Crystal & Space group & Case & Method & Remark & Result \\
\hline
Fe$_2$LiO$_6$Tc & P1 & - & r2SCAN+U & - & maximum atomic magnetic moment μ$_{max}$ 3.88 μB; J$_s$ 0.23 T; energy of the lowest non-ferromagnetic order relative to the ferromagnetic state -164 meV per magnetic atom \\
InLaMo$_2$O$_8$ & P$\bar{3}$m1 & - & r2SCAN + SOC & - & r2SCAN+SOC band gap 3.33 eV \\
scheelite GeO$_4$Zr & - & - & GGA-PBEsol & - & Hill shear modulus 91.56 GPa; Hill-averaged Young's modulus 241.7 GPa; elastic constant C$_{11}$ 407.7 GPa; elastic constant C$_{12}$ 174.8 GPa; elastic constant C$_{13}$ 137.2 GPa; elastic constant C$_{33}$ 322.6 GPa \\
GeOSr$_3$ & Pnma & electron carriers & HSE06 + SOC & - & (S²σ/τ)_max at T = 300 K 4.4 ×10¹⁰ W/(m K² s); (S²σ/τ)_max at T = 600 K 13 ×10¹⁰ W/(m K² s); (S²σ/τ)_max at T = 900 K 22 ×10¹⁰ W/(m K² s) \\
CuF$_8$Li$_2$Zn & Cmmm & - & r²SCAN & - & net magnetic moment μ 0.19 μ_B/atom \\
Au$_2$Gd & I4/mmm & - & r²SCAN & - & shortest Au–Au distance 3.01 Å; nearest-neighbour bond length d(Gd–Au) 3.03 Å \\
Ca$_5$Se$_4$Te & I4/m & -3% equibiaxial strain in (001), other strain components zero & r²SCAN & - & frequency of the lowest Γ-point optical mode (negative values denote imaginary frequencies) 76.26 cm⁻¹; average high-frequency dielectric constant 5.418; directionally averaged long-wavelength refractive index 2.328; linear birefringence (e-ray index minus o-ray index) -0.018 \\
F$_2$H$_4$P$_2$Sn & C2/m & -3% equibiaxial strain in (001), other strain components zero & r2SCAN+D3(BJ) & without LO-TO splitting & top zone-centre optical mode 2506 cm⁻¹ \\
Ce$_6$NbO$_{12}$ & R$\bar{3}$ & - & r2SCAN+U & - & cerium 5d occupation number per atom 1.2; cerium 5d band centre (filled states only, Fermi level at zero) -4.73 eV; cerium 4f occupation number per atom 1.0; niobium 4d occupation number per atom 2.5; niobium 4d band centre (filled states only, Fermi level at zero) -5.87 eV \\
Ga$_2$HfMgPd$_2$ & P$\bar{3}$m1 & - & r²SCAN & - & CIELAB lightness 73; CIELAB a* 9; CIELAB b* -1; CIE 1976 a,b chroma 9 \\
La$_5$Pb$_3$ & P6$_3$/mcm & - & r²SCAN & - & maximum atomic magnetic moment μ$_{max}$ 0.36 μB; J$_s$ 0.12 T; abs(P(E$_F$)) 71 %; energy of the lowest non-ferromagnetic order relative to the ferromagnetic state 16 meV per magnetic atom \\
Hg$_5$Te$_8$Zn$_3$ & P1 & Cd-for-Zn substitution (site 2 of 3), site fraction 1/6 & HSE06 & doubtful: it includes the strain energy of another functional's geometry & substitution energy 0.00 eV \\
Mn$_5$O$_{15}$Sr$_6$ & R32 & at T = 300 K & r2SCAN+U & - & median v$_g$ of heat-carrying phonons along the direction of lowest κ 2.2 km s⁻¹; τ$_{median}$ of heat carriers along the axis of smallest κ 5.4 ps \\
CuPd$_2$S$_4$ & Cmmm & - & r²SCAN & - & average imaginary part of the interband relative permittivity (800–2500 nm) 17 \\
Ir$_2$RhV & P4/mmm & - & r²SCAN & - & volume 13.7 Å3/atom \\
amorphous Si$_{0.54}$Ge$_{0.27}$Al$_{0.19}$O$_{1.905}$ & - & - & r2SCAN+rVV10 & a learned potential made the glass; the cells have voids & harmonic phonon specific heat at 500 K 0.831 J/g·K; harmonic phonon specific heat at 600 K 0.879 J/g·K \\
BiCu$_2$LaO$_2$S$_2$ & P4mm & - & r²SCAN & - & u$_{rms}$ of La along c at 298 K 0.088 Å; √⟨u_⊥c²⟩ of La at 298 K 0.073 Å; u$_{rms}$ of Bi along c at 298 K 0.082 Å; √⟨u_⊥c²⟩ of Bi at 298 K 0.086 Å; u$_{rms}$ of Cu along c at 298 K 0.144 Å; √⟨u_⊥c²⟩ of Cu at 298 K 0.172 Å \\
HfN$_6$VW$_4$ & P3m1 & - & r²SCAN & not the ground state; doubtful & density of states within about 0.4 eV of the Fermi energy 0.577 states/eV per atom \\
AlCu$_2$O$_4$Sc & P$\bar{3}$m1 & - & r²SCAN & - & vibrational free energy at 50 K 68 meV per atom; vibrational free energy at 100 K 66 meV per atom; vibrational free energy at 200 K 56 meV per atom; vibrational free energy at 298 K 40 meV per atom; vibrational free energy at 600 K -47 meV per atom; vibrational free energy at 1000 K -217 meV per atom \\
CNi$_3$ & R$\bar{3}$c & biaxial ε$_∥$ = -1.2%, (0001) plane & HSE06 & - & calculated VBM–CBM gap 0.00 eV \\
CrMoS$_4$ & P$\bar{6}$m2 & at T = 300 K & r2SCAN+rVV10 & - & median group velocity of heat-carrying phonons along the direction of highest thermal conductivity 3.3 km s⁻¹; median phonon lifetime (heat-carrying modes, κ$_{max}$ direction) 24 ps \\
Cs2NaYSb2 & Ibam & - & r2SCAN+rVV10 & - & mean force-constant self-term for Cs 20 N/m; mean force-constant self-term for Na 28 N/m; mean force-constant self-term for Y 115 N/m; mean force-constant self-term for Sb 70 N/m \\
BaCa$_4$Zn$_5$ & P4/mmm & - & r²SCAN & - & ⟨q$_{Bader}$⟩(Ba) 0.99 e; ⟨q$_{Bader}$⟩(Ca) 1.29 e; ⟨q$_{Bader}$⟩(Zn) -1.23 e \\
O$_{21}$Sr$_3$Ta$_2$Ti$_6$ & P6$_3$/mcm & - & r2SCAN+U & the magnetic order is undecided & maximum atomic magnetic moment μ$_{max}$ 0.15 μB; J$_s$ 0.06 T; abs(P(E$_F$)) 100 % \\
Ba$_3$O$_9$Sb$_2$Sn & P$\bar{3}$m1 & - & r²SCAN & - & formation energy -2.26 eV/atom \\
Ga$_2$GeO$_6$Zn & P$\bar{3}$m1 & - & rVV10 & - & frequency of the lowest Γ-point optical mode (negative values denote imaginary frequencies) 44.37 cm⁻¹ \\
Ca2InRuO6 & C2/m & 99Ru Mössbauer spectrum & r²SCAN & - & δ$_{IS}$ (Ru, rel. to Ru metal) 0.06 mm/s; quadrupole coupling eQV_zz at the Ru site -0.05 mm/s; EFG tensor eigenvalue V$_{zz}$ for Ru -0.64 ×10²¹ V/m²; EFG asymmetry parameter η at the Ru site 0.03 \\
La$_2$P$_4$ScZr & P2/m & - & r²SCAN & - & spectral width of the indefinite-permittivity range 0.00 eV; average imaginary part of the interband relative permittivity (800–2500 nm) 3.2 \\
Co$_3$FePd$_4$Pt & Cm & - & HSE06 & doubtful: it includes the strain energy of another functional's geometry & formation energy -0.33 eV/atom \\
Zr$_{0.5}$Hf$_{0.5}$Se$_3$ & P2$_1$/m & random solid solution & HSE06 & - & calculated VBM–CBM gap 1.00 eV \\
ScPd2Zn2 & C2/m & (001) surface, ending in Zn over Pd & r²SCAN & - & E$_{surf}$ 1.32 J/m² \\
BO$_2$TeY & Cmc2$_1$ & - & r²SCAN & - & vibrational free energy at 50 K 82 meV per atom; vibrational free energy at 100 K 79 meV per atom; vibrational free energy at 200 K 66 meV per atom; vibrational free energy at 298 K 44 meV per atom; vibrational free energy at 600 K -55 meV per atom; vibrational free energy at 1000 K -238 meV per atom \\